First-principles data

DFT (PBE) gives tetragonal CoNi7 in P4/mmm, #123 a unit cell volume of 87.12 Å³, a number of formula units Z of 1 and a volume per atom of 10.89 Å³.